[r2SCAN] Cu2CdSiS4 (I-42m, tetragonal): rms vibrational amplitude of copper along a single axis at T = 298 K = 0.126 angstrom, rms vibrational amplitude of cadmium along a single axis at T = 298 K = 0.120 angstrom, rms vibrational amplitude of silicon along a single axis at T = 298 K = 0.084 angstrom, rms vibrational amplitude of sulfur along a single axis at T = 298 K = 0.095 angstrom
[r2SCAN+U] AgNiAuO4 (Imma, orthorhombic): Fermi-level DOS including spin-orbit effects = 0.37 per eV per atom